Simulation summary

Q: What does r2SCAN give for Pd$_{6}$CrHf in P4/mmm?
A: The unit-cell volume is 122.9 Å³, the number of formula units Z is 1 and the volume per atom is 15.36 Å³.

Task: estimate the r2SCAN result for Nb8Mn12Be3Al in P2/m.
Answer: unit cell volume 334.6 Å³ and number of formula units Z 1

Q: What does r2SCAN give for AgAu$_{3}$Hf$_{2}$ in P4mm?
A: The volume of the conventional unit cell is 110.2 Å³ and the number of formula units Z is 1.

Q: What does TPSSh give for CdLiCsS$_{2}$ in P3m1?
A: The conventional cell volume (5 atoms) is 131.7 Å³.

Q: What does r2SCAN give for monoclinic gallium(III) sulfide in Cc?
A: The volume of the conventional unit cell (Z = 4) is 439.4 Å³.

Task: estimate the r2SCAN+U result for Hg2Co2O2(SO4)2·H2O in Pbcm.
Answer: volume of the conventional unit cell (76 atoms) 899.1 Å³

Task: estimate the SevenNet-0 (machine-learned potential) result for Cu3Fe7Ni2Pd2 in P4mm.
Answer: cell volume V 171.3 Å³ and number of atoms in the cell 14

Q: What does PBEsol give for Al$_{3}$GaInN$_{5}$ in R3m?
A: The unit cell volume (hexagonal axes) is 348.2 Å³, the number of formula units Z is 3 and the volume per atom is 11.61 Å³.

Task: estimate the r2SCAN+rVV10 result for InI2Br in P1.
Answer: unit-cell volume 293.6 Å³ and number of formula units Z 2

Q: What does PET-OMat-S (machine-learned potential) give for AuIn4Sb in R-3m?
A: The cell volume (hexagonal axes) is 518.6 Å³, the number of formula units Z is 3 and the volume per atom is 28.81 Å³.

Q: What does PET-MAD-S 1.6+D3(BJ) (machine-learned potential) give for AlInPAs in Pmm2?
A: The unit cell volume is 95.49 Å³ and the number of atoms in the cell is 4.

Q: What does LDA give for Ga$_{2}$TeSe in R3m?
A: The unit cell volume (hexagonal axes) is 312.9 Å³ and the number of formula units Z is 3.

Q: What does r2SCAN+U+rVV10 give for VNbBr$_{2}$Cl$_{2}$ in P2/c?
A: The volume of the unit cell is 281.4 Å³ and the number of formula units Z is 2.

Q: What does MACE-MPA-0 (machine-learned potential) give for Pt2Ni3Pb4 in P3m1?
A: The volume of the conventional unit cell is 177.2 Å³ and the number of atoms in the cell is 9.

Q: What does HSE06+D3(BJ) give for n-decane (C$_{10}$H$_{22}$)?
A: The volume of the unit cell (Z = 1) is 242.6 Å³.

Q: What does r2SCAN give for Ta$_{4}$Os$_{14}$Th$_{11}$B$_{2}$O$_{20}$ in P4/mmm?
A: The unit cell volume is 756.3 Å³ and the number of formula units Z is 1.

Q: What does SevenNet-l3i5 (machine-learned potential) give for ZnHgCdMg$_{2}$Te$_{5}$ in Cm?
A: The cell volume V is 687.8 Å³ and the number of atoms in the cell is 20.

Q: What does PBE give for SrBaAs in I4/mmm?
A: The unit-cell volume is 429.8 Å³ and the number of atoms in the cell is 12.

Q: What does PET-OMat-S (machine-learned potential) give for NiPtCo$_{2}$As$_{2}$ in P-62m?
A: The unit cell volume (18 atoms) is 240.2 Å³.

Task: estimate the PBE+D3(BJ) result for Ga$_{4}$Se$_{3}$S in P3m1.
Answer: unit cell volume 190.3 Å³ and number of formula units Z 1

Q: What does r2SCAN+rVV10 give for C$_{10}$H$_{4}$Br$_{2}$O$_{3}$ in P2$_{1}$/c?
A: The conventional cell volume is 918.8 Å³ and the number of formula units Z is 4.

Q: What does LDA give for ordered Ga$_{0.5}$Al$_{0.5}$P in P3m1?
A: The volume of the conventional unit cell is 80.19 Å³ and the number of atoms in the cell is 4.

Q: What does HSE06 give for Ga$_{2}$In$_{4}$O$_{9}$ in Cmcm?
A: The cell volume V is 723.6 Å³ and the number of atoms in the cell is 60.

Q: What does PBE give for GaInNAs in P3m1?
A: The volume of the unit cell (Z = 1) is 78.97 Å³.